DFT results

At the r2SCAN level, CoNiRhPt (I4̄m2) shows an energy above hull of 0.0 meV/atom, a cohesive energy of 5.22 eV/atom, a states at Fermi level of 0.69 per eV per atom, an unenhanced Sommerfeld coefficient of 6.52 mJ/(mol K²), a density of 13.34 g/cm³ and a formation energy with spin-orbit coupling of -0.093 eV/atom. According to r²SCAN, harmonic, PrNi₄As₂ (P4₂/mnm) has a vibrational entropy at 298 K by r2SCAN of 232.4 J/(mol K), a highest phonon at Γ without the LO shift by r2SCAN of 252 cm⁻¹, a most imaginary phonon (negative, or 0 if there is none) by r2SCAN of 0 cm⁻¹, a lowest optical phonon at Γ (negative if imaginary) by r2SCAN of 92 cm⁻¹, a mean phonon frequency by r2SCAN of 162 cm⁻¹ and a zero-point energy by r2SCAN of 30.2 meV per atom. According to r2SCAN, Ba₂PrRuO₆ (C2/m) has a vibrational entropy (50 K) of 29 J/(mol K), a vibrational entropy (100 K) of 87 J/(mol K), a vibrational entropy (200 K) of 189 J/(mol K), a vibrational entropy (298 K) of 266 J/(mol K), a vibrational entropy (600 K) of 423 J/(mol K) and a vibrational entropy (1000 K) of 547 J/(mol K). At the r2SCAN level, Ta₂Mo₃ (R3̄m) shows an energy above hull of 14 meV/atom, a cohesive energy of 6.75 eV/atom, a states at Fermi level of 0.42 per eV per atom, an unenhanced Sommerfeld coefficient of 4.95 mJ/(mol K²), a density of 13.1 g/cm³ and a formation energy with spin-orbit coupling of -0.191 eV/atom.